First-principles data

Q: What does DFT (PBEsol) give for Au3Ga in No. 71?
A: The unit cell volume is 135.7 Å³ and the number of formula units Z is 2.

Q: What does DFT (PBEsol) give for Zr3SnN in Cmcm?
A: The unit cell volume (Z = 4) is 358.0 Å³.

Q: What does r2SCAN meta-GGA give for La5YGe4 in No. 148?
A: The volume of the unit cell (hexagonal axes, Z = 9) is 2684 Å³ and the volume per atom is 29.82 Å³.

Task: estimate the r2SCAN meta-GGA result for Hf2ScN in No. 194.
Answer: cell volume (Z = 2) 141.4 Å³